Computed values

Li$_4$CaW$_3$O$_{12}$ in P2/c, #13; DFT (r2SCAN); E$_f$ -2.54 eV/atom
Sc3TiCo2 in Cmcm; DFT (r2SCAN); E$_f$ -0.13 eV/atom
PbGaIO6 in P312; DFT (r2SCAN); E$_f$ -1.08 eV/atom
Na$_2$HI in P4/mmm, #123; SCAN; E$_f$ -0.73 eV/atom
Ta$_3$Mo$_2$Rh in P4/mmm, #123; DFT (r2SCAN); E$_f$ -0.32 eV/atom
MgCd$_3$Se$_3$Te in Pmm2, #25; MACE-MPA-0 (machine-learned potential); E$_f$ -0.59 eV/atom
Pd$_2$Pt$_4$Sb in P1, #1; DFT (r2SCAN); E$_f$ -0.16 eV/atom
Sc$_8$Ti$_7$N$_{14}$ in R$\bar{3}$m, #166; DFT (r2SCAN); E$_f$ -2.01 eV/atom